{"compound": "CdGaPS", "space_group": "No. 160", "method": "an independent-particle absorption spectrum (r2SCAN+rVV10, shifted to HSE06's gap)", "theoretical maximum solar cell efficiency for a film 30 nm thick [%]": 4.05, "calculated offset of the absorption edge above E_g [eV]": 0.06, "Δn at 589 nm": 0.066, "n(589 nm)": 2.93}